Computed values

| Crystal | Space group | Functional | Plasma frequency [eV] | Rms Fermi velocity [×10⁵ m/s] | Resistivity times mean free path [×10⁻¹⁶ Ω m²] | Lowest plasma frequency [eV] | Highest plasma frequency [eV] | Resistivity times mean free path along best axis [×10⁻¹⁶ Ω m²] |
|---|---|---|---|---|---|---|---|---|
| Ta4CTe8 | Pbam | r²SCAN+rVV10 | 2.13 | 3.70 | 45.4 | 0.80 | 3.44 | 18.4 |